{"formula": "TiScB₃", "sg": "Cmcm, no. 63", "xc": "r²SCAN", "mean Bader charge (Sc) [e]": 1.59, "mean Bader charge (Ti) [e]": 1.37, "mean Bader charge (B) [e]": -0.99}